r2SCAN gives orthorhombic Zr4AgAuC2 in Amm2 a mean Bader charge (Zr) of 1.66 e, a mean Bader charge (Ag) of -0.89 e, a mean Bader charge (Au) of -1.38 e and a mean Bader charge (C) of -2.19 e.